DFT results

Task: estimate the HSE06 result for ordered Cu2GeSe1.5S1.5 [Pmm2, #25] (1 + 1 superlattice) (remark: doubtful: it includes the strain energy of another functional's geometry).
Answer: energy of formation -0.37 eV per atom

Q: What does r2SCAN give for rhombohedral Gd6UO12?
A: The energy of formation is -3.73 eV per atom.

Task: estimate the MS2 result for RhAs3 [Im-3].
Answer: energy of formation -0.51 eV per atom

Q: What does optB88-vdW give for AuAlS2 [Ibam, #72]?
A: The energy of formation is -0.86 eV per atom.

Q: What does r2SCAN give for MgRh3Al2 [P4/mmm, #123]?
A: The energy of formation is -1.00 eV per atom.

Q: What does r2SCAN give for Sr2Zn4Ga3Si [P-4m2, #115]?
A: The energy of formation is -0.36 eV per atom.

Q: What does SevenNet-l3i5 (machine-learned potential) give for Pb2Sn2MgTe5 [R3m, #160]?
A: The energy of formation is -0.43 eV per atom.

Task: estimate the r²SCAN+D3(BJ) result for ReWS2Se2 [Pm, #6].
Answer: energy of formation -0.59 eV per atom

Task: estimate the r²SCAN+rVV10 result for K2Te3 [Pnma, #62].
Answer: energy of formation -0.86 eV per atom

Task: estimate the r2SCAN result for HfScGa4 [Pmmm, #47] (1 + 1 superlattice).
Answer: energy of formation -0.50 eV per atom

Q: What does r2SCAN give for Ca8Co [Fm-3m, #225]?
A: The energy of formation is 0.11 eV per atom.

Q: What does r²SCAN+U give for Ce(HCO2)3 [R3m, #160]?
A: The energy of formation is -1.62 eV per atom.